{"compound": "Ba7TiO2(O2)7", "space_group": "Cm, No. 8", "method": "GGA-PBEsol", "magnetic moment [μB per formula unit]": 0.00}
{"compound": "La4Y2Cu3P3O6", "space_group": "Cmc2_1, No. 36", "method": "r²SCAN", "magnetic moment [μB/formula unit]": 0.00}